| Compound | Symmetry | Method | Formation energy [eV per atom] |
|---|---|---|---|
| V₂ZnSrO₇ | P2₁/c | r²SCAN | -2.6 |